Q: What does r2SCAN meta-GGA give for orthorhombic Pd$_2$B (#58)?
A: The cell volume V (6 atoms) is 76.14 Å³.

Q: What does r2SCAN meta-GGA give for cubic PuSn (#225) (remark: not the ground state)?
A: The cell volume V (Z = 4) is 258.1 Å³.

Q: What does r2SCAN+rVV10 give for tetragonal Cs$_2$NiO$_2$ (#139)?
A: The cell volume V (Z = 2) is 254.4 Å³.

Q: What does r2SCAN+rVV10 give for SrSeO3 (P21/m)?
A: The cell volume V (10 atoms) is 149.8 Å³ and the volume per atom is 14.98 Å³.

Q: What does DFT (PBEsol) give for 2H-InAgO$_2$ (#194)?
A: The cell volume V is 117.3 Å³ and the number of formula units Z is 2.

Task: estimate the r2SCAN meta-GGA result for tetragonal Pb$_2$SnZrO$_6$ (#123).
Answer: cell volume V 139.9 Å³ and number of formula units Z 1

Q: What does r2SCANh give for monoclinic LiCuGa$_2$O$_4$ (#7)?
A: The cell volume V (Z = 2) is 178.9 Å³ and the volume per atom is 11.18 Å³.

Q: What does SOGGA11 give for WO3 (Pnma) (remark: doubtful)?
A: The cell volume V is 224.5 Å³ and the number of formula units Z is 4.

Q: What does r2SCAN meta-GGA give for monoclinic Mo$_2$Cr$_4$Ga$_3$C$_3$ (#15)?
A: The cell volume V is 576.0 Å³ and the number of formula units Z is 4.

Task: estimate the DFT-LDA result for monoclinic MoSeS (#12).
Answer: cell volume V 441.1 Å³ and number of atoms in the cell 24

Q: What does GFN1-xTB (tight binding) give for monoclinic WMoSe$_4$ (#9) (remark: doubtful: it relaxed to a cell whose proportions differ from the given one's by over 8%)?
A: The cell volume V is 461.1 Å³ and the number of atoms in the cell is 24.

Task: estimate the HSE06 hybrid DFT result for cubic Ag$_{26}$HgF$_{27}$ (#225).
Answer: cell volume V (216 atoms) 3385 Å³

Task: estimate the r2SCAN+rVV10 result for tetragonal W$_2$O$_3$(PO$_4$)$_2$ (#84).
Answer: cell volume V (Z = 2) 405.3 Å³ and volume per atom 13.51 Å³

Task: estimate the SevenNet-0 (machine-learned potential) result for tetragonal BaSrZr$_2$O$_6$ (#123).
Answer: cell volume V 150.9 Å³, number of formula units Z 1 and volume per atom 15.09 Å³

Task: estimate the r2SCAN meta-GGA result for tetragonal La$_5$Sc$_4$Au$_4$ (#87).
Answer: cell volume V 707.7 Å³ and number of atoms in the cell 26

Q: What does r2SCAN meta-GGA give for hexagonal CaZnAl (#194)?
A: The cell volume V (Z = 2) is 131.0 Å³.

Q: What does r2SCAN+D3(BJ) give for MgSc2Te4 (R-3m)?
A: The cell volume V (hexagonal axes) is 604.4 Å³ and the number of atoms in the cell is 21.

Task: estimate the B3LYP result for trigonal Ti$_2$SiO$_6$ (#162).
Answer: cell volume V (9 atoms) 83.70 Å³

Q: What does r2SCAN+rVV10 give for trigonal HgScAsI$_2$ (#156)?
A: The cell volume V (5 atoms) is 161.7 Å³ and the volume per atom is 32.34 Å³.

Task: estimate the r2SCAN meta-GGA result for orthorhombic Ca$_2$CdP$_2$ (#36).
Answer: cell volume V 474.0 Å³ and number of atoms in the cell 20

Q: What does DFT (PBEsol) give for eta2-AlCu (#12)?
A: The cell volume V is 272.7 Å³ and the number of atoms in the cell is 20.

Task: estimate the DFT (PBEsol) result for cubic LiHfRhGe (#216).
Answer: cell volume V (Z = 4) 234.4 Å³

Q: What does r2SCAN meta-GGA give for orthorhombic YCoRu (#74)?
A: The cell volume V (12 atoms) is 201.1 Å³.

Task: estimate the DFT (PBEsol) result for cubic TiCo$_4$Cu (#216).
Answer: cell volume V (24 atoms) 274.8 Å³

Task: estimate the PET-OMat-S (machine-learned potential) result for tetragonal TaNbS$_8$ (#89).
Answer: cell volume V 186.4 Å³, number of atoms in the cell 10 and volume per atom 18.64 Å³

Task: estimate the vdW-DF-cx result for WC-type MoP.
Answer: cell volume V (2 atoms) 28.50 Å³ and volume per atom 14.25 Å³

Task: estimate the r2SCAN meta-GGA result for monoclinic Mo$_3$RuCN (#5).
Answer: cell volume V 144.3 Å³, number of atoms in the cell 12 and volume per atom 12.02 Å³

Q: What does r2SCAN meta-GGA give for BaSrAl3GaO8 (P3)?
A: The cell volume V (14 atoms) is 193.4 Å³.

Task: estimate the DFT-LDA result for orthorhombic BaPbZr$_2$O$_6$ (#25).
Answer: cell volume V 142.9 Å³ and number of atoms in the cell 10

Task: estimate the DFT-LDA result for BiAsS3 (R3m).
Answer: cell volume V (hexagonal axes) 325.5 Å³ and number of atoms in the cell 15

Q: What does BEEF-vdW give for tetragonal KO2 (I4/mmm)?
A: The cell volume V (Z = 2) is 112.0 Å³.

Task: estimate the r2SCAN+rVV10 result for rhombohedral WO$_2$F$_2$ (#161).
Answer: cell volume V (hexagonal axes, 90 atoms) 1231 Å³